Simulation summary

Within r²SCAN+U, ErCu(TeO3)2Br [P21/c] is found to have an average spin moment ms per Cu site including the moments it induces of 1 μB.
Ti₃PdZn₄ [Pmmn] was studied in DFT-r2SCAN, where its Ti 3d partial density of states at the Fermi level per eV per Ti atom equals 0.94, its Pd 4d partial density of states at the Fermi level per eV per Pd atom equals 0.14 and its Zn 3d partial density of states at the Fermi level per eV per Zn atom equals 0.010.
Pd₃Ag₂Au₆ [C2/m] was studied in DFT-r2SCAN, where its bulk modulus equals 153 GPa.
Ba2YOsO6 [Fm-3m] was studied in DFT-r2SCAN, where its net magnetic moment μ equals 0.0 Bohr magnetons per atom.
Within DSH, KBiHf2O6 [R3] is found to have a calculated lowest direct band-gap energy E_dir of 5.945 eV and a median optical excitation energy of 9.683 eV.
ZrSe2 on PtSeS was studied in r²SCAN+rVV10 with HSE06 band edges (remark: this method failed a lab check: barrier for holes), where its VBM of PtSeS relative to ZrSe₂ equals -0.712 eV.
CsRbH₄N₂ [Pm] (+3% isotropic strain within the (001) plane) was studied in DFT-r2SCAN, where its ε∞ (isotropic average) equals 2.612 and its isotropically averaged refractive index n(λ → ∞) equals 1.616.
a rhombohedral PtTe(0001)/tetragonal ZnP₂(001) Schottky contact was studied in r²SCAN+rVV10 with HSE06 band edges (remark: this method failed a lab check: a barrier's change between two metals on one substrate), where its electron Schottky barrier equals 1.21 eV and its hole Schottky barrier equals 0.918 eV.
Pd₅Pt₇ [C2/m] was studied in DFT-r2SCAN, where its first-neighbor distance r(Pd–Pt) equals 2.75 Å, its nearest-neighbour spacing d(Pd–Pd) equals 2.76 Å and its nearest-neighbour spacing d(Pt–Pt) equals 2.76 Å.
C₇H₈KNO₃ [P2₁/c] was studied in r²SCAN+rVV10, where its electron effective mass equals 31.00 m0.
Ca₆N₂Se₃ [R-3c] was studied in DFT-HSE06, where its ε_inf equals 5.19, its refractive index equals 2.28, its birefringence equals 0.028, its reflectivity below the band gap equals 0.152 and its electronic polarisability equals 33.4 Å³ per formula unit.
Within DFT-r2SCAN, NaMoF₆ [Fm-3m] (remark: doubtful: the average over energy may be far from the value at the Fermi level itself, and can even change the other way) is found to have a D(E) averaged from about 0.2 eV below to about 0.2 eV above EF of 0.974 states/eV per atom.